full-Heusler MnRu2Ge by BLYP → unit cell volume 226.7 Å³, number of atoms in the cell 16, volume per atom 14.17 Å³